First-principles data

Formula & Symmetry & Case & Method & Remark & Specific surface energy [J m-2] & measured \\
\hline
antifluorite magnesium stannide & Fm-3m, #225 & (211) slab & r2SCAN & - & 0.8 & - \\
Mo8B3 & P4, #75 & (101) slab & r2SCAN & - & 3.0 & - \\
marcasite-type ruthenium diarsenide & Pnnm, #58 & (010) slab & r2SCAN & - & 1.4 & - \\
ScZrIn & P63/mmc, #194 & (10-10) slab, terminated by ScIn over 2 Zr & r2SCAN & - & 1.5 & - \\
zinc-blende silicon carbide & - & (100) slab & r²SCAN+rVV10 & may be polar & 3.8 & SiC (hexagonal, P63mc): mean surface energy = 3 J/m² \\
TiW7 & P4/mmm & (001) surface & r2SCAN & - & 4.0 & - \\
CaYCuAs2 & P63mc, #186 & (21-30) slab & r2SCAN & - & 1.1 & - \\
Cs2NH5 & Cm, #8 & (010) slab, 4.4 Å thick film & PET-MAD-S 1.6+D3(BJ) (machine-learned potential) & - & 0.2 & - \\